Simulation summary

hafnium oxide (100) [P4_2/nmc] on top of copper aluminum disulfide (110) [I-42d] | r2SCAN+rVV10 | work of separation: 1.93 J/m² | shortest distance across: 1.82 Å | interface dipole: -2.66 eV
P21/c HfO2(11-1) on P21/c ZrO2(11-1) | r2SCAN+rVV10 | work of separation: 2.90 J/m² | shortest distance across: 2.04 Å | interface dipole: 0.0950 eV